First-principles data

InSr3P3 (space group Pnma, #62) by HSE06 + SOC => ratio of a-axis electrical conductivity to relaxation time at 900 K without doping 0.00050 ×10¹⁸ per Ω m s, intrinsic b-axis conductivity per unit relaxation time (σ_b/τ) at T = 900 K 0.0024 ×10¹⁸ per Ω m s, undoped electrical conductivity over relaxation time along the c axis at 900 K 0.00027 ×10¹⁸ per Ω m s
CuAu-ordered GaAs0.5P0.5 by HSE06 + SOC => relaxation-time-normalized electrical conductivity of the undoped crystal at 900 K 7.7e-05 ×10¹⁸ per Ω m s
cubic antiperovskite Ca3AsN by HSE06 + SOC => relaxation-time-normalized electrical conductivity of the undoped crystal at 900 K 0.00078 ×10¹⁸ per Ω m s
Ag2BaGeSeS3 (space group Cm, #8) by HSE06 + SOC => relaxation-time-normalized electrical conductivity of the undoped crystal at 900 K 0.00044 ×10¹⁸ per Ω m s
Au3AsS3 (space group R3c) by r²SCAN + SOC => relaxation-time-normalized electrical conductivity of the undoped crystal at 900 K 0.00023 ×10¹⁸ per Ω m s
OsSc4Cl4 (space group C2/c, #15) by r²SCAN + SOC (remark: The undoped crystal's own electrons and holes change the coefficient by 10 μV/K or more up to 10¹⁸ per cm³ at 600 K and up to 10²⁰ at 900 K, and the second set's often at heavier doping and lower temperature too. Those values hang on the gap, and on giving electrons and holes the same relaxation time. r2SCAN usually makes a gap too narrow. HSE06 gives these bands a gap of 1.30 eV) => ratio of electrical conductivity to relaxation time along the highest-conductivity axis at 600 K without doping 0.020 ×10¹⁸ per Ω m s, ratio of electrical conductivity to relaxation time along the highest-conductivity axis at 900 K without doping 0.33 ×10¹⁸ per Ω m s, undoped conductivity-to-relaxation-time ratio in the second most conductive principal direction at 600 K 0.0029 ×10¹⁸ per Ω m s, undoped conductivity-to-relaxation-time ratio in the second most conductive principal direction at 900 K 0.039 ×10¹⁸ per Ω m s, σ_3/τ (undoped, 600 K) 0.0026 ×10¹⁸ per Ω m s
Cd2OTe (space group I-42d) by HSE06 + SOC => relaxation-time-normalized electrical conductivity of the undoped crystal at room temperature 0.0010 ×10¹⁸ per Ω m s, relaxation-time-normalized electrical conductivity of the undoped crystal at 600 K 0.15 ×10¹⁸ per Ω m s, relaxation-time-normalized electrical conductivity of the undoped crystal at 900 K 0.90 ×10¹⁸ per Ω m s
Na2AuBi (space group Cmcm) by HSE06 + SOC => relaxation-time-normalized electrical conductivity of the undoped crystal at room temperature 0.0023 ×10¹⁸ per Ω m s, relaxation-time-normalized electrical conductivity of the undoped crystal at 600 K 0.26 ×10¹⁸ per Ω m s, relaxation-time-normalized electrical conductivity of the undoped crystal at 900 K 1.6 ×10¹⁸ per Ω m s
ordered GaSe0.75S0.25 (space group P63mc, #186) by r²SCAN + SOC => ratio of a-axis electrical conductivity to relaxation time at 900 K without doping 0.00056 ×10¹⁸ per Ω m s
AuRbTe (space group Pmma, #51) by HSE06 + SOC => ratio of a-axis electrical conductivity to relaxation time at 900 K without doping 0.0028 ×10¹⁸ per Ω m s, intrinsic b-axis conductivity per unit relaxation time (σ_b/τ) at T = 900 K 0.00056 ×10¹⁸ per Ω m s, undoped electrical conductivity over relaxation time along the c axis at 900 K 0.00061 ×10¹⁸ per Ω m s
MgCuYTe3 (space group P21/m, #11) by HSE06 + SOC => ratio of electrical conductivity to relaxation time along the highest-conductivity axis at 600 K without doping 0.0015 ×10¹⁸ per Ω m s, ratio of electrical conductivity to relaxation time along the highest-conductivity axis at 900 K without doping 0.047 ×10¹⁸ per Ω m s, undoped conductivity-to-relaxation-time ratio in the second most conductive principal direction at 600 K 0.00075 ×10¹⁸ per Ω m s, undoped conductivity-to-relaxation-time ratio in the second most conductive principal direction at 900 K 0.022 ×10¹⁸ per Ω m s, σ_3/τ (undoped, 600 K) 0.00020 ×10¹⁸ per Ω m s, σ_3/τ (undoped, 900 K) 0.0058 ×10¹⁸ per Ω m s
Al3CuP2Se2 (space group P-4m2, #115) by r²SCAN + SOC (remark: The undoped crystal's own electrons and holes change the coefficient by 10 μV/K or more up to 10¹⁸ per cm³ at 900 K, and the second set's often at heavier doping and lower temperature too. Those values hang on the gap, and on giving electrons and holes the same relaxation time. r2SCAN usually makes a gap too narrow. HSE06 gives these bands a gap of 1.87 eV) => ratio of a-axis electrical conductivity to relaxation time at 600 K without doping 0.00020 ×10¹⁸ per Ω m s, ratio of a-axis electrical conductivity to relaxation time at 900 K without doping 0.016 ×10¹⁸ per Ω m s, undoped electrical conductivity over relaxation time along the c axis at 600 K 3.2e-05 ×10¹⁸ per Ω m s, undoped electrical conductivity over relaxation time along the c axis at 900 K 0.0035 ×10¹⁸ per Ω m s
Zn3In2S6 (space group P3m1) by HSE06 + SOC => relaxation-time-normalized electrical conductivity of the undoped crystal at 600 K 0.0028 ×10¹⁸ per Ω m s, relaxation-time-normalized electrical conductivity of the undoped crystal at 900 K 0.050 ×10¹⁸ per Ω m s
Al4CdAs4Se (space group R3m, #160) by r²SCAN + SOC => relaxation-time-normalized electrical conductivity of the undoped crystal at 900 K 7.9e-05 ×10¹⁸ per Ω m s
ordered W0.5Mo0.5S2 (space group Cmm2, #35) by HSE06 + SOC => relaxation-time-normalized electrical conductivity of the undoped crystal at 900 K 0.00087 ×10¹⁸ per Ω m s
NbCu3Se2S2 (space group Cmm2, #35) by r²SCAN + SOC => relaxation-time-normalized electrical conductivity of the undoped crystal at 900 K 0.00052 ×10¹⁸ per Ω m s
MgBa2AsP (space group Cmc21, #36) by r²SCAN + SOC => relaxation-time-normalized electrical conductivity of the undoped crystal at 600 K 1.7e-05 ×10¹⁸ per Ω m s, relaxation-time-normalized electrical conductivity of the undoped crystal at 900 K 0.0022 ×10¹⁸ per Ω m s
Bi2Ba4O9 (space group P-1, #2) by r²SCAN + SOC (remark: The undoped crystal's own electrons and holes change the coefficient by 10 μV/K or more up to 10¹⁸ per cm³ at 900 K, and the second set's often at heavier doping and lower temperature too. Those values hang on the gap, and on giving electrons and holes the same relaxation time. r2SCAN usually makes a gap too narrow; The holes are so heavy that they may hop rather than move in bands, which the calculation assumes) => ratio of electrical conductivity to relaxation time along the highest-conductivity axis at 900 K without doping 0.0030 ×10¹⁸ per Ω m s, undoped conductivity-to-relaxation-time ratio in the second most conductive principal direction at 900 K 0.0014 ×10¹⁸ per Ω m s, σ_3/τ (undoped, 900 K) 0.00073 ×10¹⁸ per Ω m s
Sr3Sc2Bi4 (space group C2/m) by r²SCAN + SOC (remark: The undoped crystal's own electrons and holes change the coefficient by 10 μV/K or more up to 10¹⁸ per cm³ at 300 K, up to 10²⁰ at 600 K and up to 10²⁰ at 900 K, and the second set's often at heavier doping and lower temperature too. Those values hang on the gap, and on giving electrons and holes the same relaxation time. r2SCAN usually makes a gap too narrow) => σ_3/τ (undoped, 300 K) 0.017 ×10¹⁸ per Ω m s, σ_3/τ (undoped, 600 K) 0.30 ×10¹⁸ per Ω m s, σ_3/τ (undoped, 900 K) 0.79 ×10¹⁸ per Ω m s
SrBaGe (space group Pnma, #62) by r²SCAN + SOC (remark: The undoped crystal's own electrons and holes change the coefficient by 10 μV/K or more up to 10¹⁸ per cm³ at 300 K, up to 10¹⁹ at 600 K and up to 10²⁰ at 900 K, and the second set's often at heavier doping and lower temperature too. Those values, of which some even have their sign reversed, hang on the gap, and on giving electrons and holes the same relaxation time. r2SCAN usually makes a gap too narrow. HSE06 gives these bands a gap of 0.36 eV) => undoped electrical conductivity over relaxation time along the c axis at room temperature 0.0089 ×10¹⁸ per Ω m s, undoped electrical conductivity over relaxation time along the c axis at 600 K 0.17 ×10¹⁸ per Ω m s, undoped electrical conductivity over relaxation time along the c axis at 900 K 0.60 ×10¹⁸ per Ω m s
Ag2HgSiSe4 (space group I-42m) by HSE06 + SOC => ratio of a-axis electrical conductivity to relaxation time at 600 K without doping 0.00078 ×10¹⁸ per Ω m s, ratio of a-axis electrical conductivity to relaxation time at 900 K without doping 0.030 ×10¹⁸ per Ω m s, undoped electrical conductivity over relaxation time along the c axis at 600 K 0.00052 ×10¹⁸ per Ω m s, undoped electrical conductivity over relaxation time along the c axis at 900 K 0.020 ×10¹⁸ per Ω m s
AlSb (space group P42/mnm) by r²SCAN + SOC (remark: The undoped crystal's own electrons and holes change the coefficient by 10 μV/K or more up to 10¹⁸ per cm³ at 900 K, and the second set's often at heavier doping and lower temperature too. Those values hang on the gap, and on giving electrons and holes the same relaxation time. r2SCAN usually makes a gap too narrow. HSE06 gives these bands a gap of 1.12 eV) => relaxation-time-normalized electrical conductivity of the undoped crystal at 600 K 0.00056 ×10¹⁸ per Ω m s, relaxation-time-normalized electrical conductivity of the undoped crystal at 900 K 0.021 ×10¹⁸ per Ω m s
ZnSiP (space group C2/m, #12) by r²SCAN + SOC (remark: The undoped crystal's own electrons and holes change the coefficient by 10 μV/K or more up to 10¹⁹ per cm³ at 300 K, up to 10²⁰ at 600 K and up to 10²⁰ at 900 K, and the second set's often at heavier doping and lower temperature too. Those values, of which some even have their sign reversed, hang on the overlap, and on giving electrons and holes the same relaxation time. r2SCAN can close a real gap. HSE06 gives these bands a gap of 0.37 eV) => ratio of electrical conductivity to relaxation time along the highest-conductivity axis at room temperature without doping 3.1 ×10¹⁸ per Ω m s, ratio of electrical conductivity to relaxation time along the highest-conductivity axis at 600 K without doping 7.1 ×10¹⁸ per Ω m s, ratio of electrical conductivity to relaxation time along the highest-conductivity axis at 900 K without doping 12 ×10¹⁸ per Ω m s, undoped conductivity-to-relaxation-time ratio in the second most conductive principal direction at room temperature 1.5 ×10¹⁸ per Ω m s, undoped conductivity-to-relaxation-time ratio in the second most conductive principal direction at 600 K 3.3 ×10¹⁸ per Ω m s, undoped conductivity-to-relaxation-time ratio in the second most conductive principal direction at 900 K 5.8 ×10¹⁸ per Ω m s
TlPt2S3 (space group P-3m1) by HSE06 + SOC => relaxation-time-normalized electrical conductivity of the undoped crystal at 900 K 0.0023 ×10¹⁸ per Ω m s
V2BaO6 (space group P-31m, #162) by r²SCAN + SOC => relaxation-time-normalized electrical conductivity of the undoped crystal at 900 K 0.00013 ×10¹⁸ per Ω m s
hexagonal ZrBaSe3 (space group P63/mmc, #194) by r²SCAN + SOC (remark: The undoped crystal's own electrons and holes change the coefficient by 10 μV/K or more up to 10¹⁹ per cm³ at 300 K, up to 10²⁰ at 600 K and up to 10²⁰ at 900 K, and the second set's often at heavier doping and lower temperature too. Those values hang on the gap, and on giving electrons and holes the same relaxation time. r2SCAN can close a real gap. HSE06 gives these bands a gap of 0.02 eV) => ratio of a-axis electrical conductivity to relaxation time at room temperature without doping 1.5 ×10¹⁸ per Ω m s, ratio of a-axis electrical conductivity to relaxation time at 600 K without doping 4.2 ×10¹⁸ per Ω m s, ratio of a-axis electrical conductivity to relaxation time at 900 K without doping 7.8 ×10¹⁸ per Ω m s, undoped electrical conductivity over relaxation time along the c axis at room temperature 0.78 ×10¹⁸ per Ω m s, undoped electrical conductivity over relaxation time along the c axis at 600 K 4.5 ×10¹⁸ per Ω m s, undoped electrical conductivity over relaxation time along the c axis at 900 K 11 ×10¹⁸ per Ω m s
Sb2Te3 (space group C2/m, #12) by HSE06 + SOC => σ_3/τ (undoped, 300 K) 0.00052 ×10¹⁸ per Ω m s, σ_3/τ (undoped, 600 K) 0.082 ×10¹⁸ per Ω m s, σ_3/τ (undoped, 900 K) 0.60 ×10¹⁸ per Ω m s
BiCa2Ba2SbS (space group I4mm, #107) by HSE06 + SOC => relaxation-time-normalized electrical conductivity of the undoped crystal at room temperature 2.9e-05 ×10¹⁸ per Ω m s, relaxation-time-normalized electrical conductivity of the undoped crystal at 600 K 0.017 ×10¹⁸ per Ω m s, relaxation-time-normalized electrical conductivity of the undoped crystal at 900 K 0.17 ×10¹⁸ per Ω m s
Sc2Pd2O7 (space group Fd-3m, #227) by r²SCAN + SOC => relaxation-time-normalized electrical conductivity of the undoped crystal at 900 K 0.00046 ×10¹⁸ per Ω m s
YB4 (space group P4/mbm, #127) by HSE06 + SOC => relaxation-time-normalized electrical conductivity of the undoped crystal at room temperature 240 ×10¹⁸ per Ω m s, relaxation-time-normalized electrical conductivity of the undoped crystal at 600 K 240 ×10¹⁸ per Ω m s, relaxation-time-normalized electrical conductivity of the undoped crystal at 900 K 240 ×10¹⁸ per Ω m s
BiBa4PO (space group I4mm, #107) by r²SCAN + SOC (remark: The undoped crystal's own electrons and holes change the coefficient by 10 μV/K or more up to 10¹⁸ per cm³ at 600 K and up to 10¹⁹ at 900 K, and the second set's often at heavier doping and lower temperature too. Those values hang on the gap, and on giving electrons and holes the same relaxation time. r2SCAN usually makes a gap too narrow. HSE06 gives these bands a gap of 0.69 eV) => relaxation-time-normalized electrical conductivity of the undoped crystal at room temperature 5.5e-05 ×10¹⁸ per Ω m s, relaxation-time-normalized electrical conductivity of the undoped crystal at 600 K 0.020 ×10¹⁸ per Ω m s, relaxation-time-normalized electrical conductivity of the undoped crystal at 900 K 0.18 ×10¹⁸ per Ω m s
ZrCoBi (space group F-43m) by r²SCAN + SOC (remark: The undoped crystal's own electrons and holes change the coefficient by 10 μV/K or more up to 10¹⁹ per cm³ at 900 K, and the second set's often at heavier doping and lower temperature too. Those values hang on the gap, and on giving electrons and holes the same relaxation time. HSE06 gives these bands a gap of 1.24 eV) => relaxation-time-normalized electrical conductivity of the undoped crystal at 600 K 0.00055 ×10¹⁸ per Ω m s, relaxation-time-normalized electrical conductivity of the undoped crystal at 900 K 0.037 ×10¹⁸ per Ω m s